Computed values

With DFT-HSE06, we obtain for the hafnium aluminum nitride Hf7AlN2 [Fm-3m] a bulk modulus K of 158 GPa.
Calculations on hafnium indium carbide MAX phase with DFT-r2SCAN yield a bulk modulus K of 139 GPa.
Calculations on the chromium thorium nitride CrThN2 [Pmmn] with DFT-r2SCAN yield a bulk modulus K of 188 GPa.
Calculations on the iron gallium vanadium oxide Fe2Ga2VO8 [Cm] with r2SCAN+U yield a bulk modulus K of 168 GPa.
With DFT-r2SCAN, we obtain for the yttrium vanadium silicide YVSi [Pnma] a bulk modulus K of 94 GPa.
With DFT-r2SCAN, we obtain for intermetallic LaAg3Zn2 [P6/mmm] a bulk modulus K of 84 GPa.
Calculations on intermetallic Ba3Pd2Zn4 [C2/m] with DFT-r2SCAN yield a bulk modulus K of 39 GPa.
Calculations on Sc6GaP2Se3 [C2/m] with DFT-r2SCAN yield a bulk modulus K of 87 GPa.